CuHfNb (P4/nmm)
functional: r²SCAN
unit cell volume (6 atoms): 102.5 Å³

P2VW (Imm2)
functional: PBEsol
cell volume (8 atoms): 108.6 Å³
volume per atom: 13.57 Å³

Bi2GaS6Sb (R3m)
functional: r2SCAN+D3(BJ)-ATM
cell volume (hexagonal axes): 717.2 Å³
number of atoms in the cell: 30
volume per atom: 23.91 Å³

PtAgAu2 (P4/mmm)
functional: r²SCAN
volume of the unit cell (4 atoms): 67.12 Å³

delta-NW
functional: PBEsol
unit cell volume (2 atoms): 20.12 Å³

dhcp Al
functional: PBEsol
unit cell volume (4 atoms): 64.96 Å³

Ir6Zn3Al2Ga (Immm)
functional: MS-B86bl
unit cell volume (Z = 2): 322.9 Å³
volume per atom: 13.45 Å³

D022 Al3Nb (I4/mmm)
functional: LDA
unit cell volume: 122.1 Å³
number of formula units Z: 2

Cd2MgSn (P4/mmm)
functional: HSE06
unit cell volume: 91.70 Å³
number of atoms in the cell: 4

IrLuSi3 (I4mm)
functional: HSE12s
cell volume (10 atoms): 165.4 Å³

AuAsO4 (C2/c)
functional: PBE
volume of the conventional unit cell: 399.6 Å³
number of formula units Z: 4

Co4Ga6NiPt (I4/mmm)
functional: HSE06
cell volume: 291.5 Å³
number of formula units Z: 2

Hf4CrN5 (I4/m)
functional: r²SCAN
cell volume V (Z = 2): 223.0 Å³
volume per atom: 11.15 Å³

Au7Pd5 (C2/m)
functional: r2SCAN+rVV10
volume of the conventional unit cell (Z = 2): 386.9 Å³

FeMn3Sc2 (R-3m)
functional: HSE06
remark: doubtful
cell volume V (hexagonal axes, 18 atoms): 339.6 Å³

BiO8Se2V (P2_1/c)
functional: r²SCAN
unit-cell volume: 1332 Å³
number of formula units Z: 8